With LDA, we obtain for NaCl-type YSb a unit cell volume (Z = 4) of 222.4 Å³ and a volume per atom of 27.80 Å³. Calculations on Mg4Pd5PtP6 in Immm with r²SCAN yield a unit cell volume (Z = 2) of 521.6 Å³. Calculations on AlB2P3 in P3m1 with rVV10 yield a unit cell volume of 185.6 Å³ and a number of formula units Z of 2. With r²SCAN, we obtain for trigonal Sr₃Mn₂WO₉ (strontium manganese tungsten oxide) in P3̄m1 a unit cell volume (Z = 1) of 182.6 Å³ and a volume per atom of 12.17 Å³. With SCAN, we obtain for tetragonal MoW₂ intermetallic in I4/mmm a unit cell volume (6 atoms) of 92.97 Å³. With PBEsol, we obtain for Mo3Ag in Pm-3m a unit cell volume of 61.55 Å³ and a number of formula units Z of 1. Calculations on trigonal Ta₃SeI₃Br₄ in P3m1 with r2SCAN+rVV10 yield a unit cell volume (Z = 1) of 309.1 Å³ and a volume per atom of 28.10 Å³. Calculations on Ag2CuIn in P4/mmm with vdW-DF-C09 yield a unit cell volume (4 atoms) of 67.23 Å³. Calculations on tetragonal SnCuO₂ (tin copper oxide) in P4mm with optB88-vdW (remark: doubtful: it relaxed to a cell whose proportions differ from the given one's by over 8%) yield a unit cell volume of 60.64 Å³, a number of atoms in the cell of 4 and a volume per atom of 15.16 Å³. Calculations on trigonal Ra₂Ba₃Ta₄O₁₅ (radium barium tantalum oxide) in P3̄m1 with r²SCAN yield a unit cell volume of 352.8 Å³, a number of formula units Z of 1 and a volume per atom of 14.70 Å³. With r2SCAN+U, we obtain for P2-NaCoO₂ in P6₃/mmc a unit cell volume of 74.80 Å³, a number of atoms in the cell of 8 and a volume per atom of 9.350 Å³. With PBEsol, we obtain for Pt in Fm-3m a unit cell volume of 60.02 Å³ and a number of atoms in the cell of 4. Calculations on monoclinic Zn₂NiAsO₆ in C2/c with r2SCAN+U yield a unit cell volume of 410.8 Å³ and a number of formula units Z of 4. Calculations on cubic Cs₂PdH₆ (cesium palladium hydride) in Fm3̄m with r²SCAN yield a unit cell volume (36 atoms) of 729.0 Å³. With PET-OMAD-S (machine-learned potential), we obtain for cubic Rb₂AgInBr₆ (rubidium silver indium bromide) in Fm3̄m a unit cell volume (Z = 4) of 1280 Å³. Calculations on tetragonal Pd₂ThO₄ (palladium thorium oxide) in I4₁/a with r²SCAN yield a unit cell volume of 358.1 Å³ and a number of formula units Z of 4.